First-principles data

With r2SCAN, we obtain for Ba2O6TiZr (Fm-3m) a band edge's slope at 300 K (conduction edge at a fixed lattice) of 0.08 meV/K, a band edge's zero point shift (conduction edge at a fixed lattice) of -147 meV and a band edge's shift at 300 K (conduction edge at a fixed lattice) of -123 meV.

Calculations on InI (Cmcm) with HSEsol yield a calculated band gap of 1.39 eV.

Calculations on 1L-AlOCl/1L-SiH with HSE06 with r²SCAN's spin-orbit shift yield a calculated lower sheet's gap of 2.91 eV and a calculated upper sheet's gap of 7.51 eV.

Calculations on AuCrS2 (R-3m) with r2SCAN yield an electrons per atom (filled shells, Au 5d) of 9.6, a band centre from the valence band top (filled shells, Au 5d) of -3.16 eV, an electrons per atom (filled shells, Cr 3d) of 4.7, a band centre from the valence band top (filled shells, Cr 3d) of -2.39 eV, an electrons per atom (filled shells, S 3p) of 4.7 and a band centre from the valence band top (filled shells, S 3p) of -3.56 eV.

With HSE06, we obtain for a Rh atom occupying a Si site (Rh_Si) in Si3N4 glass (site average) (remark: this method failed its lab check in oxides; a learned potential made the glass) an effective correlation energy U (charge -1) of 0.88 eV and an effective correlation energy U (charge -2) of 0.81 eV.

With r2SCAN, we obtain for AuMoPt6 (P4/mmm) a log moment slope with log volume of 4.12 and a hydrostatic bulk modulus of 255 GPa.

Calculations on SnTeZr (P4/nmm) with HSE06 yield a calculated band gap of 0.00 eV.

Calculations on high-temperature clinoenstatite (magnesium metasilicate) (C2/c) (for T = 600 K) with r2SCAN yield a cubic forces at classical thermal displacements percent of harmonic of 19, a four phonon percent of heat carrying phonons scattering of 14 and a tunnelling percent of conductivity of 22.

With r²SCAN+rVV10, we obtain for Bi2Ca2Sr (P-3m1) a field gradient Vzz (Sr) of 0.33 ×10²¹ V/m², a field gradient's asymmetry (Sr) of 0.00, a quadrupole coupling size (Sr) of 2.41 MHz, a highest NQR line (Sr) of 0.402 MHz, a field gradient Vzz (Ca) of 0.67 ×10²¹ V/m² and a field gradient's asymmetry (Ca) of 0.00.

Calculations on CrKLiO4 (I-4) (+2% biaxial strain parallel to (001)) with HSE06 yield a mean electron mass of 3.63 electron masses.

Calculations on CuF6Mn (P-1) with r²SCAN+U yield a density of 4.19 g/cm³ and an energy above competing phases of -58 meV/atom.

With r2SCAN, we obtain for a (110) film of TiTa2Ru4Al (about 9 Å thick) a density of states within about 0.2 eV of the Fermi level of 0.514 states/eV per atom.